First-principles data

According to r2SCAN+rVV10, P63/mmc MoTe2(0001) on Pmn21 Cu2ZnSiS4(010) has an ideal work of separation of 0.37 J/m^2, a smallest cross-interface atomic separation of 2.78 Å and an interface dipole of -0.54 eV. According to r2SCAN+rVV10, β-W (110) grown on tetragonal Ta5Ge3 (110) has an ideal work of separation of 5.64 J/m^2, a smallest cross-interface atomic separation of 2.60 Å and a contact potential difference (CPD) of 0.0113 eV. At the r2SCAN+rVV10 level, cubic iridium (110) grown on tetragonal titanium aluminide (110) shows an ideal work of separation of 5.74 J/m^2, a smallest cross-interface atomic separation of 2.36 Å and a contact potential difference (CPD) of 0.843 eV. According to r2SCAN+rVV10, calcium (111) on top of Y-terminated yttrium diboride (0001) has an ideal work of separation of 1.51 J/m^2 and an equilibrium wetting angle θeq of 0 °.